Simulation summary

rhombohedral TlScPo2 (R-3m) was studied in r2SCAN+rVV10, where its electric field gradient (EFG) V_zz at scandium nuclei equals -0.49 ×10²¹ V/m², its asymmetry parameter of the electric field gradient at Sc equals 0.00, its absolute value of eQV_zz/h at the scandium nucleus equals 2.63 MHz, its highest-frequency Sc NQR line equals 0.563 MHz, its electric field gradient (EFG) V_zz at thallium nuclei equals -4.43 ×10²¹ V/m² and its asymmetry parameter of the electric field gradient at Tl equals 0.00.